DFT results

| Formula | Space group | Method | Cell volume (Z = 2) [Å³] | Volume per atom [Å³] |
|---|---|---|---|---|
| SnSi4Ge | Cm | PBEsol | 270.5 | 22.54 |